{"compound": "tetragonal LuSbO₄", "space_group": "I4₁/amd", "system": "in the unit cell of LuVO₄", "method": "DFT-HSE06", "avg. NN distance rNN [Å]": 1.889}
{"compound": "rhombohedral CdIn₂SiO₆", "space_group": "R3̄", "method": "DFT-r2SCAN", "me* [m₀]": 0.24}
{"compound": "rhombohedral Cd₄Te₃Se", "space_group": "R3m", "method": "r2SCAN and r2SCAN+rVV10", "no": 2.713, "index of refraction for c-polarized light": 2.722}
{"compound": "orthorhombic NiUO₄", "space_group": "Imma", "method": "r2SCAN+U", "K/G": 1.89, "longitudinal speed of sound [km/s]": 5.00, "transverse elastic wave velocity vt [km/s]": 2.78, "mean sound velocity vm [km/s]": 3.10, "characteristic Debye temperature Θ [K]": 402, "minimum lattice contribution to the thermal conductivity [W/m·K]": 1.1}
{"compound": "GaN (gallium nitride)", "system": "complex of a native N interstitial and Al at the Ga position", "method": "DFT-HSE06", "complex binding energy (Fermi level at the valence band maximum, positive means attraction) [eV]": 0.18, "complex binding energy (Fermi level in the middle of the gap, positive means attraction) [eV]": 0.08, "complex binding energy (Fermi level at the conduction band minimum, positive means attraction) [eV]": 0.33, "complex binding energy (neutral defects, positive means attraction) [eV]": 0.15}
{"compound": "orthorhombic CsTiS₂", "space_group": "Ama2", "method": "r2SCAN+rVV10", "a-axis hole effective mass [m₀]": 3.0}
{"compound": "tetragonal LaY₂Al₂", "space_group": "P4/mbm", "method": "DFT-r2SCAN", "mean atoms-in-molecules (AIM) basin volume for La [Å^3]": 31.3, "mean atoms-in-molecules (AIM) basin volume for Y [Å^3]": 19.7, "mean atoms-in-molecules (AIM) basin volume for Al [Å^3]": 32.8}
{"compound": "tetragonal BaFeNiAs₂ (001) surface", "space_group": "I4̄m2", "system": "a half-occupied layer of Ba termination above As", "method": "DFT-r2SCAN", "surface energy [J/m2]": 0.68}
{"compound": "trigonal AuCuInSn₃", "space_group": "P3m1", "method": "DFT (LDA)", "average DOS within approximately ±0.4 eV of the Fermi level [states/eV per atom]": 0.380}
{"compound": "triclinic CuMn₂Fe₃(PO₄)₆", "space_group": "P1", "method": "r2SCAN+U", "formation energy relative to the convex hull [meV atom⁻¹]": 75, "ρ_calc [g cm⁻³]": 3.56}
{"compound": "monoclinic Sb₂Se₃ (antimony triselenide)", "space_group": "C2/m", "system": "F at the Se position, most favourable growth environment for this defect, position 4i, (x, y, z) = (0.12, 0, 0.96)", "method": "r2SCAN+rVV10 with HSE06 band edges", "formation energy (EF = Eg/2) [eV]": 0.75}
{"compound": "orthorhombic MnSiN₂ (manganese silicon nitride)", "space_group": "Pna2₁", "method": "r2SCAN with spin–orbit coupling", "magnetic anisotropy constant K [MJ/m³]": 0.10, "E_MAE [meV per magnetic atom]": 0.027}
{"compound": "tetragonal Rb₂PaUO₆", "space_group": "P4/mmm", "method": "DFT-r2SCAN", "number of 4p electrons per rubidium atom in filled states": 5.9, "Rb 4p-band center vs. VBM (occupied states) [eV]": -10.55, "number of 6d electrons per protactinium atom in filled states": 1.6, "Pa 6d-band center vs. VBM (occupied states) [eV]": -4.40, "number of 5f electrons per protactinium atom in filled states": 1.5, "Pa 5f-band center vs. VBM (occupied states) [eV]": -3.26}
{"compound": "CoMnCrO4", "space_group": "Imma", "method": "r2SCAN+U", "mean Bader effective charge QB of Co [e]": 1.51, "mean Bader effective charge QB of Mn [e]": 1.51, "mean Bader effective charge QB of Cr [e]": 1.85, "mean Bader effective charge QB of O [e]": -1.22}
{"compound": "tetragonal CdSe (cadmium selenide)", "space_group": "P4₂/mnm", "system": "+2.4% shear deformation between [110] and [001]", "method": "MACE-MPA-0 (machine-learned potential)", "energy difference ΔE with respect to the unstrained lattice [meV atom⁻¹]": 0.623, "τ [GPa]": 0.264}
{"compound": "monoclinic SrO₂ (strontium peroxide)", "space_group": "C2/c", "system": "p-type conduction", "method": "r2SCAN with spin–orbit coupling", "Seebeck coefficient S at T = 600 K and doping concentration 1e+18 cm⁻³ [μV K⁻¹]": 863, "Seebeck coefficient S at T = 600 K and doping concentration 1e+19 cm⁻³ [μV K⁻¹]": 665, "Seebeck coefficient S at T = 600 K and doping concentration 1e+20 cm⁻³ [μV K⁻¹]": 467, "Seebeck coefficient S at T = 600 K and doping concentration 1e+21 cm⁻³ [μV K⁻¹]": 270}
{"compound": "MgTi3Zn4", "space_group": "Pmmm", "method": "DFT-r2SCAN", "magnetic moment [μ_B/atom]": 0.00}
{"compound": "Y2O2(CO3)", "space_group": "Ama2", "method": "DFT-r2SCAN", "yttrium electric field gradient (Vzz) [×10²¹ V/m²]": -3.20, "asymmetry parameter η of the Y EFG tensor": 0.37, "carbon electric field gradient (Vzz) [×10²¹ V/m²]": 2.93, "asymmetry parameter η of the C EFG tensor": 0.17}
{"compound": "PdPtIn", "space_group": "C2/m", "method": "DFT-r2SCAN", "reflectance at 450 nm [%]": 53, "reflectance at 550 nm [%]": 57, "reflectance at 633 nm [%]": 59, "reflectance at 650 nm [%]": 59}
{"compound": "monoclinic MgCo₃MnO₈", "space_group": "C2", "method": "r2SCAN+U", "average manganese spin moment with its induced spin polarisation included [μB]": 3}
{"compound": "tetragonal NbAs (niobium arsenide)", "space_group": "I4₁md", "method": "DFT-r2SCAN", "niobium electric field gradient (Vzz) [×10²¹ V/m²]": -1.64, "asymmetry parameter η of the Nb EFG tensor": 0.94, "magnitude of CQ(Nb) [MHz]": 12.7, "highest NQR transition frequency for Nb [MHz]": 1.96, "arsenic electric field gradient (Vzz) [×10²¹ V/m²]": 2.67, "asymmetry parameter η of the As EFG tensor": 0.35}
{"compound": "monoclinic RhAs₂O₆", "space_group": "C2/m", "method": "DFT-r2SCAN", "bulk modulus B [GPa]": 177}
{"compound": "Dy(OH)2Cl", "space_group": "P21/m", "system": "holes", "method": "r2SCAN with spin–orbit coupling", "Seebeck coefficient S at T = 600 K and doping concentration 1e+18 cm⁻³ [μV K⁻¹]": 700, "Seebeck coefficient S at T = 600 K and doping concentration 1e+19 cm⁻³ [μV K⁻¹]": 502, "Seebeck coefficient S at T = 600 K and doping concentration 1e+20 cm⁻³ [μV K⁻¹]": 309, "Seebeck coefficient S at T = 600 K and doping concentration 1e+21 cm⁻³ [μV K⁻¹]": 147}
{"compound": "AgAsSe", "space_group": "Pnma", "method": "DFT-r2SCAN", "ρ_calc [g cm⁻³]": 5.66, "energy relative to competing phases [meV atom⁻¹]": 31, "atomisation energy per atom [eV atom⁻¹]": 2.84, "DOS(EF) [per eV per atom]": 0.07}